Calculated properties

| Crystal | Symmetry | Theory | Result |
|---|---|---|---|
| In6N2P2SbAs | P1 | DFT (r2SCAN) | cell volume V (Z = 1) 281.9 Å³ |
| K4CdBi2 | R-3m | SCAN | volume of the unit cell (hexagonal axes) 973.3 Å³; number of atoms in the cell 21 |
| tetragonal GaHg2KSe4 | #82 | MACE-MPA-0 (machine-learned potential) | unit cell volume (16 atoms) 511.8 Å³ |
| hexagonal N2TiZr | #187 | PET-OMAD-S (machine-learned potential) | volume of the conventional unit cell 42.08 Å³; number of formula units Z 1 |
| trigonal Pt2SSe5Zr | #156 | HSE06+D3(BJ) | conventional cell volume (9 atoms) 182.2 Å³ |
| monoclinic Al2Cu3Ni2 | #12 | DFT (PBEsol) | conventional cell volume (14 atoms) 163.0 Å³ |
| VRuIrGa | F-43m | DFT (r2SCAN) | unit cell volume 217.4 Å³; number of formula units Z 4 |
| orthorhombic In5TaTi6 | #65 | r2SCAN+D3(BJ) | unit-cell volume 440.3 Å³; number of formula units Z 2 |